Calculated properties

Crystal & Space group & System & Method & Remark & Result & experiment \\
\hline
intermetallic Cu₃Ag₃Al₂ & Pmm2 & 1:1 superlattice & DFT (r2SCAN) & - & heat of formation -0.03 eV atom⁻¹ & - \\
Li2Cu2IrO6 & C2/m & - & r2SCAN shifted to the HSE06 gap & - & refractive index n (λ → ∞) 2.95; high-frequency dielectric constant 8.71; real part of the complex refractive index at 589 nm 4.47; long-wavelength birefringence 1.112; birefringence (λ = 589 nm) 3.184; direct-transition absorption onset at α = 1 × 10⁴ cm⁻¹ 1.79 eV & - \\
hafnium nickel stannide half-Heusler & - & - & DFT (PBE) & - & aggregate shear modulus 77.3 GPa; isotropic modulus of elasticity E 193 GPa; isotropic Poisson's ratio 0.247; elastic stiffness constant C11 238 GPa; elastic stiffness constant C12 70.9 GPa; elastic stiffness constant C13 70.9 GPa & shear modulus 65.9 GPa (half-Heusler, isotropic polycrystal, printed as c44, RUS), Young's modulus 161.1 GPa (half-Heusler, polycrystal, hot-pressed, RUS), Poisson's ratio 0.223 (half-Heusler, polycrystal, hot-pressed) \\
zirconium rhodium boride (ZrRh₃B) & Pm3̄m & - & DFT (r2SCAN) & without LO-TO splitting & top zone-centre optical mode 553 1/cm & - \\
magnesium zirconium oxide (MgZr₂O₅) & Cmcm & (001) facet, top layer MgO, then O, from the bulk band edges & hybrid DFT (HSE06) & - & valence band maximum below the vacuum level 6.78 eV & - \\
CaHf(PO4)2 & Pnma & - & DFT (r2SCAN) & - & convex hull distance ΔE_hull 0.0 meV/atom; cohesive energy 6.25 eV atom⁻¹; density ρ 4.48 g/cc; ΔH_f (incl. SOC) -3.083 eV atom⁻¹ & - \\
Sr₆(BP₄O₁₆)(PO₄) & I4̄c2 & - & DFT (r2SCAN) & - & B_0 74 GPa & - \\
MgTiF6 & R-3 & - & r2SCAN+U+rVV10 & - & hole effective mass in the lightest direction 9.98 m0; maximum eigenvalue of the hole effective-mass tensor 14.8 m0; absolute VBM offset between spin channels 0.00 eV; VB1–VB2 splitting at the VBM 0.03 eV & - \\
intermetallic Re₃Ga & Fm3̄m & lattice fixed to that of Mn₃Ga & r2SCAN-L & doubtful & average band velocity magnitude at E_F 3.919 10⁵ m/s & - \\
AuSeO₃ & P1̄ & - & r2SCAN+rVV10 shifted to the HSE06 gap & - & refractive index n (λ → ∞) 2.25; high-frequency dielectric constant 5.08; real part of the complex refractive index at 589 nm 2.48; long-wavelength birefringence 0.220; birefringence (λ = 589 nm) 0.470; direct-transition absorption onset at α = 1 × 10⁴ cm⁻¹ 1.73 eV & - \\
intermetallic Ti₂NbBi(100) surface & P4₂/mmc & - & DFT (LDA) & - & γ_surf 1.73 J m⁻² & - \\
BiScO4 & Cmmm & electrons & HSE06+SOC & - & 300 K Seebeck coefficient when doped to 1e+18 carriers per cubic centimeter -334 μV/K; 300 K Seebeck coefficient when doped to 1e+19 carriers per cubic centimeter -153 μV/K; 300 K Seebeck coefficient when doped to 1e+20 carriers per cubic centimeter -43 μV/K & - \\
clinopyroxene MgGeO3 & C2/c & Sb on Ge's site & r2SCAN with HSE06 band edges & - & no. of unpaired electrons for defect charge +1 0.00; no. of unpaired electrons for defect charge 0 1; no. of unpaired electrons for defect charge -1 0.00 & - \\
barium lanthanum gold antimonide (BaLaAu₂Sb₂) & P6₃/mmc & - & r2SCAN+rVV10 & - & imaginary part of the interband dielectric function at 3 eV 12; imaginary part of the interband dielectric function at 5 eV 9.0 & - \\
antifluorite rubidium(I) oxide & - & - & hybrid DFT (HSE06) & - & calculated minimum direct band gap 3.36 eV; calculated E_g^SOC 2.68 eV & - \\
perovskite praseodymium orthochromite & - & 300 K & r2SCAN+U & - & lattice thermal conductivity κ_L of an individual 100 nm crystallite along the a axis 4.2 W/m·K; lattice thermal conductivity along the b axis within a single 100 nm grain 4.2 W/m·K; c-axis κ_ph within one 100 nm crystallite 4.4 W/m·K & - \\